Computed values

| formula | space group | system | functional | remark | result |
|---|---|---|---|---|---|
| Bi$_3$In$_4$S$_{10}$ | P$\bar{1}$ | O$_\text{S}$ defect, most favourable growth environment for this defect, position 2i, (x, y, z) = (0.38, 0.38, 0.48) | r2SCAN with HSE06 band edges | further charges may be stable | midgap formation energy 0.68 eV |
| Mg$_4$Co$_7$As$_6$ | Im$\bar{3}$m | - | DFT (r2SCAN) | - | abs. cross section per particle volume (small sphere in water, 400–700 nm) 15 μm²/μm³; abs. cross section per particle volume (small sphere in water, 700–1350 nm) 4.1 μm²/μm³ |
| Mg$_5$(BO$_3$)$_3$F | Pnma | N$_\text{O}$ defect, 8d site (0.05, 0.55, 0.74) | r2SCAN with HSE06 band edges | - | zero-phonon line energy E$_{ZPL}$ for capture of an electron by the defect with charge 0 4.28 eV; structural relaxation energy after a defect of charge 0 captures an electron 1.51 eV; mean phonon energy ħω for electron capture at q = 0 99 meV; lower bound on the Huang–Rhys factor S for electron capture in charge state 0 15.4; luminescence peak if a centre of charge 0 captures an electron radiatively 2.76 eV |
| Sb$_2$TeS$_2$ | R$\bar{3}$m | - | r2SCAN+rVV10 | has imaginary modes; without LO-TO splitting | top zone-centre optical mode 262 cm⁻¹ |
| La$_2$MgO$_4$ | Cmce | conduction electrons | r2SCAN + spin-orbit coupling | - | maximum S²σ/τ at 300 K 4.8 ×10¹⁰ W/(m K² s); maximum S²σ/τ at 600 K 13 ×10¹⁰ W/(m K² s); maximum S²σ/τ at 900 K 21 ×10¹⁰ W/(m K² s) |
| Pu$_2$Os$_3$Si | R$\bar{3}$m | - | DFT (r2SCAN) | - | average net Bader charge per Pu atom 1.23 e; average net Bader charge per Os atom -0.88 e; average net Bader charge per Si atom 0.18 e |
| CuSnIrS$_4$ | Imma | (100) surface, terminated by a half layer of Sn over S | DFT (r2SCAN) | - | mean in-plane tensile surface stress 0.2 N/m |
| Sc$_3$PtAuIn$_3$ | P$\bar{6}$ | - | DFT (r2SCAN) | - | resistivity–mean free path product along the worst axis 25.3 ×10⁻¹⁶ Ω m² |
| Cd7Ga | P-6m2 | - | DFT (r2SCAN) | - | ρ 8.11 g/cm³; formation energy ΔE$_{cp}$ relative to the most competing phases 48 meV atom⁻¹; atomization energy per atom 1.24 eV atom⁻¹; density of states at the Fermi level 0.24 per eV per atom |
| HfO$_2$-SiO$_2$-ZrO$_2$ glass (36 mol% SiO$_2$ and 18 mol% ZrO$_2$, balance HfO$_2$) | - | - | r2SCAN+rVV10 | a learned potential made the glass | harmonic vibrational heat capacity per unit mass at 100 K 0.148 J/(g K); harmonic vibrational heat capacity per unit mass at 150 K 0.224 J/(g K); harmonic vibrational heat capacity per unit mass at 200 K 0.285 J/(g K); harmonic vibrational heat capacity per unit mass at 250 K 0.333 J/(g K); harmonic vibrational heat capacity per unit mass at 300 K 0.371 J/(g K); harmonic vibrational heat capacity per unit mass at 400 K 0.422 J/(g K) |
| V(CO$_3$)$_2$ | I$\bar{4}$2d | - | r2SCAN+U | - | energy offset ΔE to the next same-spin valence band 0.00 eV |
| TlUCl6 | C2/m | - | r2SCAN+U | - | energy above the ground-state hull 0.0 meV atom⁻¹; ρ 4.29 g/cm³ |
| Hg4TeSeS2 | I-42m | - | r2SCAN + spin-orbit coupling | The undoped crystal's own electrons and holes change the coefficient by 10 μV/K or more up to 10¹⁹ per cm³ at 300 K, up to 10²⁰ at 600 K and up to 10²⁰ at 900 K, and the second set's often at heavier doping and lower temperature too. Those values, of which some even have their sign reversed, hang on the gap, and on giving electrons and holes the same relaxation time. r2SCAN usually makes a gap too narrow | intrinsic electrical conductivity in the a direction divided by the relaxation time at 300 K 0.80 ×10¹⁸ per Ω m s; intrinsic electrical conductivity in the a direction divided by the relaxation time at 600 K 2.2 ×10¹⁸ per Ω m s; intrinsic electrical conductivity in the a direction divided by the relaxation time at 900 K 4.0 ×10¹⁸ per Ω m s; σ$_{cc}$/τ at zero doping and T = 300 K 0.68 ×10¹⁸ per Ω m s; σ$_{cc}$/τ at zero doping and T = 600 K 2.0 ×10¹⁸ per Ω m s; σ$_{cc}$/τ at zero doping and T = 900 K 3.7 ×10¹⁸ per Ω m s |
| Fe$_2$B(101) [I4/mcm] on top of TlBr(110) [Pm$\bar{3}$m] | - | - | r2SCAN+rVV10 with HSE06 band edges | this method failed a lab check: a barrier's change between two metals on one substrate | E$_c$ − E$_F$ at the interface -0.0199 eV; E$_F$ − E$_v$ at the interface 1.87 eV |
| Ga$_7$BSe$_{20}$ | Cm | (001) surface | r2SCAN+rVV10 | - | surface formation energy 0.24 J/m² |
| YPd5Ge | P4/mmm | - | hybrid DFT (HSE06) | - | computed band gap E$_g$ 0.00 eV |
| YFeAsO6 | P312 | - | r2SCAN+U+rVV10 | - | computed minimum direct band gap 1.96 eV |
| Ag3Zn2F7 | I4/mmm | - | r2SCAN shifted to the HSE06 gap | - | direct-transition absorption onset at α = 1 × 10⁴ cm⁻¹ 4.04 eV; computed absorption onset relative to the band gap 0.82 eV; direct-transition absorption onset at α = 10 × 10⁴ cm⁻¹ 5.91 eV; 589 nm absorption coefficient due to k-conserving transitions 0.00 per μm; photovoltaic efficiency limit of a 0.5 μm film from direct optical transitions 0.2 % |
| Ba$_2$(BO$_3$)Br | P$\bar{3}$m1 | - | DFT (r2SCAN) | without LO-TO splitting | top zone-centre optical mode 1208 cm⁻¹ |
| Fe5Ga | C2/m | +0.8% uniaxial strain along [010] | DFT (r2SCAN) | - | lowest optical-branch frequency at the BZ center (negative for an imaginary mode) 126.5 cm⁻¹ |
| Fe$_2$Ni$_5$ | C2/c | (11$\bar{3}$) surface | DFT (r2SCAN) | - | surface formation energy 2.30 J/m² |
| Ti$_4$Mn$_3$Fe | Im$\bar{3}$m | - | DFT (r2SCAN) | - | average volume per atom 13.8 A^3/atom |
| CaVRh$_2$ | P4/mmm | - | DFT (r2SCAN) | - | elastic stiffness C11 208 GPa; elastic stiffness C12 83.1 GPa; elastic stiffness C13 80.8 GPa; elastic stiffness C33 205 GPa; elastic stiffness C44 46.4 GPa; elastic stiffness C66 45.1 GPa |
| OsBr4 | Pbca | - | r2SCAN+rVV10 | - | band gap pressure coefficient -6.1 meV/GPa; computed slope of E$_g$ versus the natural logarithm of volume 0.10 eV; computed a$_V$ (lowest direct gap) 0.06 eV; d ln μ/d ln V of the magnetic moment μ 0.29; bulk modulus B 16.4 GPa |